compound  space group  method  site moments (Cr) [μB]
monoclinic RbTl2CrCl6 (rubidium thallium chromium chloride)  No. 14  r2SCAN+U+rVV10  2.74